Formula & Space group & Functional & Result \\
\hline
hexagonal SrNi6Ga4 & P-6m2, No. 187 & DFT-r2SCAN & E_hull 73 meV per atom; cohesion energy 4.05 eV per atom; electronic density of states at the Fermi level N(EF) 0.54 per eV per atom; γ_band 14.1 mJ/(mol K²); crystallographic density Dx 7.73 g/cm^3 \\
hexagonal CeIrIn & P-62m, No. 189 & DFT-r2SCAN & E_hull 0.0 meV per atom; cohesion energy 5.27 eV per atom; electronic density of states at the Fermi level N(EF) 1.23 per eV per atom; γ_band 8.70 mJ/(mol K²); crystallographic density Dx 11.32 g/cm^3; SOC-corrected formation energy -0.771 eV per atom \\
rhombohedral La2Co3Sn & R-3m, No. 166 & DFT-r2SCAN & E_hull 309 meV per atom; cohesion energy 4.29 eV per atom; electronic density of states at the Fermi level N(EF) 0.72 per eV per atom; γ_band 10.20 mJ/(mol K²); crystallographic density Dx 7.91 g/cm^3; SOC-corrected formation energy -0.074 eV per atom \\
Pt6InGe & P4/mmm & DFT-r2SCAN & E_hull 48 meV per atom; cohesion energy 5.39 eV per atom; electronic density of states at the Fermi level N(EF) 0.50 per eV per atom; γ_band 9.52 mJ/(mol K²); crystallographic density Dx 17.99 g/cm^3; SOC-corrected formation energy -0.314 eV per atom \\
tetragonal HfTiMoNi & P4mm, No. 99 & DFT-r2SCAN & E_hull 71 meV per atom; cohesion energy 5.57 eV per atom; electronic density of states at the Fermi level N(EF) 0.79 per eV per atom; γ_band 7.44 mJ/(mol K²); crystallographic density Dx 10 g/cm^3; SOC-corrected formation energy -0.241 eV per atom \\
tetragonal MgTi2Co2 & P4/mbm, No. 127 & DFT-r2SCAN & E_hull 184 meV per atom; cohesion energy 4.25 eV per atom; electronic density of states at the Fermi level N(EF) 0.60 per eV per atom; γ_band 7.10 mJ/(mol K²); crystallographic density Dx 5.50 g/cm^3 \\
Y4Sn3 & I-43d & DFT-r2SCAN & E_hull 0.0 meV per atom; cohesion energy 4.64 eV per atom; electronic density of states at the Fermi level N(EF) 0.10 per eV per atom; γ_band 1.61 mJ/(mol K²); crystallographic density Dx 5.88 g/cm^3; SOC-corrected formation energy -0.890 eV per atom \\
monoclinic Sc4CPS2 & P2/m, No. 10 & DFT-r2SCAN & E_hull 37 meV per atom; cohesion energy 5.86 eV per atom; electronic density of states at the Fermi level N(EF) 0.23 per eV per atom; γ_band 4.24 mJ/(mol K²); crystallographic density Dx 3.54 g/cm^3 \\